Calculated properties

Boltzmann equation in the hybrid HSE06 predicts that CdZn3Au2Ga2S8 (P1) has a coherence fraction κC/κL at room temperature (HSE06, BTE) of 42.05 %, a κL,max/κL,min (HSE06, 300 K) of 1.29, a smallest principal value of the lattice thermal conductivity tensor at room temperature (HSE06) of 0.34 W/(m·K), a mean relative phonon linewidth at room temperature (HSE06) of 6.4 % and an average lattice thermal conductivity at room temperature from the Boltzmann transport equation (HSE06) of 0.39 W/(m·K).

Boltzmann equation in the hybrid HSE06 predicts that 8H-BaMnO3 (P63/mmc) has a coherence fraction κC/κL at room temperature (HSE06, BTE) of 15.14 % and a mean relative phonon linewidth at room temperature (HSE06) of 1.8 %.